PbGdCuSe3 (Cmcm) was studied in r²SCAN+rVV10, where its mean net atomic charge of Pb from Bader analysis equals 1.06 e, its mean net atomic charge of Gd from Bader analysis equals 1.81 e, its mean net atomic charge of Cu from Bader analysis equals 0.29 e and its mean net atomic charge of Se from Bader analysis equals -1.05 e.

Al2 O6 U1 (C2/m) was studied in r2SCAN meta-GGA, where its mean net atomic charge of Al from Bader analysis equals 2.60 e, its mean net atomic charge of U from Bader analysis equals 3.04 e and its mean net atomic charge of O from Bader analysis equals -1.37 e.

Within r2SCAN meta-GGA, As2 La1 Mn1 (P4/nmm) is found to have a mean net atomic charge of La from Bader analysis of 1.57 e, a mean net atomic charge of Mn from Bader analysis of 0.61 e and a mean net atomic charge of As from Bader analysis of -1.09 e.

Ba1 Pr1 S6 Sn2 (Pmc21) was studied in r2SCAN meta-GGA, where its mean net atomic charge of Ba from Bader analysis equals 1.51 e, its mean net atomic charge of Pr from Bader analysis equals 1.98 e, its mean net atomic charge of Sn from Bader analysis equals 1.51 e and its mean net atomic charge of S from Bader analysis equals -1.09 e.

Within r²SCAN+U, K3Ni2F7 (I4/mmm) is found to have a mean net atomic charge of K from Bader analysis of 0.89 e, a mean net atomic charge of Ni from Bader analysis of 1.48 e and a mean net atomic charge of F from Bader analysis of -0.81 e.

Within r2SCAN meta-GGA, elpasolite Rb2NaAlF6 (Fm-3m) is found to have a mean net atomic charge of Rb from Bader analysis of 0.90 e, a mean net atomic charge of Na from Bader analysis of 0.91 e, a mean net atomic charge of Al from Bader analysis of 2.63 e and a mean net atomic charge of F from Bader analysis of -0.89 e.

silver antimony selenide (AgSbSe2) (C2/c) was studied in r²SCAN+rVV10, where its mean net atomic charge of Ag from Bader analysis equals 0.36 e, its mean net atomic charge of Sb from Bader analysis equals 0.96 e and its mean net atomic charge of Se from Bader analysis equals -0.66 e.

Within r²SCAN+rVV10, As1 Ba4 O1 Sb1 (I4mm) is found to have a mean net atomic charge of Ba from Bader analysis of 1.33 e, a mean net atomic charge of Sb from Bader analysis of -1.93 e, a mean net atomic charge of As from Bader analysis of -1.91 e and a mean net atomic charge of O from Bader analysis of -1.47 e.

Within r²SCAN+rVV10, C6H7Br4NTi (P21/c) is found to have a mean net atomic charge of N from Bader analysis of -1.39 e, a mean net atomic charge of H from Bader analysis of 0.08 e, a mean net atomic charge of Ti from Bader analysis of 1.93 e, a mean net atomic charge of C from Bader analysis of 0.16 e and a mean net atomic charge of Br from Bader analysis of -0.51 e.

Cs3 K1 Mo2 S8 (P-3m1) was studied in r²SCAN+rVV10, where its mean net atomic charge of Cs from Bader analysis equals 0.85 e, its mean net atomic charge of K from Bader analysis equals 0.81 e, its mean net atomic charge of Mo from Bader analysis equals 1.66 e and its mean net atomic charge of S from Bader analysis equals -0.83 e.

Bi2 Nb1 (I4/mcm) was studied in r²SCAN+rVV10, where its mean net atomic charge of Nb from Bader analysis equals 0.69 e and its mean net atomic charge of Bi from Bader analysis equals -0.35 e.

Within r2SCAN meta-GGA, Gd2 O14 S2 Te2 Zn1 (P-1) is found to have a mean net atomic charge of Gd from Bader analysis of 2.29 e, a mean net atomic charge of Zn from Bader analysis of 1.42 e, a mean net atomic charge of Te from Bader analysis of 2.41 e, a mean net atomic charge of S from Bader analysis of 4.09 e and a mean net atomic charge of O from Bader analysis of -1.36 e.

Within r2SCAN meta-GGA, Al2 Co1 Sc1 (Pnma) is found to have a mean net atomic charge of Sc from Bader analysis of 1.51 e, a mean net atomic charge of Co from Bader analysis of -3.62 e and a mean net atomic charge of Al from Bader analysis of 1.05 e.

Within r2SCAN meta-GGA, Cu1 La2 Pt3 Sb4 (P-4m2) is found to have a mean net atomic charge of La from Bader analysis of 1.63 e, a mean net atomic charge of Pt from Bader analysis of -1.21 e, a mean net atomic charge of Cu from Bader analysis of -0.12 e and a mean net atomic charge of Sb from Bader analysis of 0.12 e.

Within r2SCAN meta-GGA, Mg4 Pt15 Y1 (P4/mmm) is found to have a mean net atomic charge of Y from Bader analysis of 1.78 e, a mean net atomic charge of Mg from Bader analysis of 1.66 e and a mean net atomic charge of Pt from Bader analysis of -0.56 e.

Mg1 Sr3 Zn2 (P4/mmm) was studied in r2SCAN meta-GGA, where its mean net atomic charge of Sr from Bader analysis equals 1.19 e, its mean net atomic charge of Mg from Bader analysis equals -0.91 e and its mean net atomic charge of Zn from Bader analysis equals -1.33 e.

La1 P1 Pt1 (P-6m2) was studied in r2SCAN meta-GGA, where its mean net atomic charge of La from Bader analysis equals 1.70 e, its mean net atomic charge of Pt from Bader analysis equals -0.95 e and its mean net atomic charge of P from Bader analysis equals -0.75 e.

C15H16IN3O5 (P-1) was studied in r²SCAN+rVV10, where its mean net atomic charge of C from Bader analysis equals 0.38 e, its mean net atomic charge of H from Bader analysis equals 0.11 e, its mean net atomic charge of O from Bader analysis equals -1.18 e, its mean net atomic charge of N from Bader analysis equals -0.49 e and its mean net atomic charge of I from Bader analysis equals 0.01 e.

Within r2SCAN meta-GGA, Al2 Ga2 La1 Y1 (P-3m1) is found to have a mean net atomic charge of La from Bader analysis of 1.40 e, a mean net atomic charge of Y from Bader analysis of 1.62 e, a mean net atomic charge of Ga from Bader analysis of -2.18 e and a mean net atomic charge of Al from Bader analysis of 0.67 e.

Cs2TlCl5 (Pnma) was studied in r²SCAN+rVV10, where its mean net atomic charge of Cs from Bader analysis equals 0.88 e, its mean net atomic charge of Tl from Bader analysis equals 1.38 e and its mean net atomic charge of Cl from Bader analysis equals -0.63 e.

Ge2 Pt1 Rh1 Sr1 (I-4m2) was studied in r2SCAN meta-GGA, where its mean net atomic charge of Sr from Bader analysis equals 1.41 e, its mean net atomic charge of Rh from Bader analysis equals -0.49 e, its mean net atomic charge of Pt from Bader analysis equals -0.93 e and its mean net atomic charge of Ge from Bader analysis equals 0.00 e.

Within r2SCAN meta-GGA, Au1 Cd4 La2 Rh1 (Amm2) is found to have a mean net atomic charge of La from Bader analysis of 1.44 e, a mean net atomic charge of Rh from Bader analysis of -1.00 e, a mean net atomic charge of Au from Bader analysis of -1.15 e and a mean net atomic charge of Cd from Bader analysis of -0.18 e.

I6 S2 Sn5 (C2/m) was studied in r²SCAN+rVV10, where its mean net atomic charge of Sn from Bader analysis equals 1.03 e, its mean net atomic charge of S from Bader analysis equals -1.01 e and its mean net atomic charge of I from Bader analysis equals -0.52 e.

Within r2SCAN meta-GGA, Al1 Y2 Zn3 (Cm) is found to have a mean net atomic charge of Y from Bader analysis of 1.58 e, a mean net atomic charge of Zn from Bader analysis of -1.02 e and a mean net atomic charge of Al from Bader analysis of -0.11 e.